Calculated properties

With r2SCAN+rVV10, we obtain for BaSrS2 (space group R-3m) (at 600 K) a wavenumber below which modes carry 50% of the heat in a polycrystal with 100 nm grains of 64 cm⁻¹ and a wavenumber below which modes carry 90% of the heat in a polycrystal with 100 nm grains of 133 cm⁻¹.
Calculations on Zn2SiO5 (space group Imm2) (at 600 K) with r²SCAN yield a wavenumber below which modes carry 50% of the heat in a polycrystal with 100 nm grains of 52 cm⁻¹ and a wavenumber below which modes carry 90% of the heat in a polycrystal with 100 nm grains of 150 cm⁻¹.
Calculations on ErSCl (space group No. 59) (at 600 K) with r2SCAN+rVV10 yield a wavenumber below which modes carry 50% of the heat in a polycrystal with 100 nm grains of 55 cm⁻¹ and a wavenumber below which modes carry 90% of the heat in a polycrystal with 100 nm grains of 208 cm⁻¹.
With r²SCAN, we obtain for ZnSe₂O₅ (space group No. 60) (at 600 K) a wavenumber below which modes carry 50% of the heat in a polycrystal with 100 nm grains of 53 cm⁻¹ and a wavenumber below which modes carry 90% of the heat in a polycrystal with 100 nm grains of 313 cm⁻¹.
Calculations on AuAsO₂ (space group No. 5) (at 600 K) with r2SCAN+rVV10 yield a wavenumber below which modes carry 50% of the heat in a polycrystal with 100 nm grains of 43 cm⁻¹ and a wavenumber below which modes carry 90% of the heat in a polycrystal with 100 nm grains of 269 cm⁻¹.
With r2SCAN+U, we obtain for AgNiF₃ (space group No. 62) (at 300 K) a wavenumber below which modes carry 50% of the heat in a polycrystal with 100 nm grains of 67 cm⁻¹ and a wavenumber below which modes carry 90% of the heat in a polycrystal with 100 nm grains of 381 cm⁻¹.
Calculations on Ba₃CoRu₂O₉ (space group No. 164) (at 300 K) with r2SCAN+U yield a wavenumber below which modes carry 50% of the heat in a polycrystal with 100 nm grains of 84 cm⁻¹ and a wavenumber below which modes carry 90% of the heat in a polycrystal with 100 nm grains of 229 cm⁻¹.
Calculations on Tm₂O₂S (space group No. 164) (at 600 K) with r²SCAN yield a wavenumber below which modes carry 50% of the heat in a polycrystal with 100 nm grains of 88 cm⁻¹ and a wavenumber below which modes carry 90% of the heat in a polycrystal with 100 nm grains of 187 cm⁻¹.